Simulation summary

crystal & space group & case & functional & transition level above valence band (+1/0) [eV] & transition level below conduction band (+1/0) [eV] \\
\hline
In2Ag2TeSe3 & C2 & Sn dopant on an In site & DD-RSH-CAM & 1.25 & 0.01 \\